First-principles data

formula  symmetry  system  functional  remark  result
SnPt3SeS7  Cm, #8  Au_Pt center (site 3 of 3), 8.33% Au-doped  rVV10  -  net spin moment of the cell 0.999 μB; largest spin moment on one atom 0.192 μB
LiCsI2  P4/nmm, #129  neutral Vac_I center (6-fold site), cell size N_atoms = 64  r2SCAN meta-GGA  -  net spin moment of the cell 1 μB; largest spin moment on one atom 0.125 μB
2H delafossite AlCuO2  -  P_Cu center, sublattice concentration 1/8  mTASK  doubtful: the moment doesn't fit the electron count, so bands are partly filled on this k-mesh  net spin moment of the cell 1 μB; largest spin moment on one atom 0.258 μB
VZr2Te6  -  neutral Va_Te center (next to 1 V and 2 Zr) in a sheet, cell size N_atoms = 27  DFT (PBEsol)  doubtful  net spin moment of the cell 4.874 μB
InP  -  Na_In center, sublattice concentration 1/16  HSE06 hybrid DFT  doubtful  net spin moment of the cell 0.250 μB; largest spin moment on one atom 0.021 μB
YMnAlS4  Imma  Ga substituting for Al, 1 in 4  DFT-LDA  not the ground state; doubtful: the moment doesn't fit the electron count, so bands are partly filled on this k-mesh  net spin moment of the cell 19.37 μB; largest spin moment on one atom 4.125 μB
Mo2TlNdO8  P4/nnc, #126  vanadium atom occupying a Mo lattice site, sublattice concentration 1/4  PBEsol+SOC  doubtful  net spin moment of the cell 4.9 μB; largest spin moment on one atom 2.459 μB; largest orbital moment on one atom, in size 1.807 μB
Ga4SeS3  P-6m2, #187  Zn_Ga center (site 4 of 4), sublattice concentration 1/24  r2SCAN+rVV10  doubtful  net spin moment of the cell 0.125 μB; largest spin moment on one atom 0.018 μB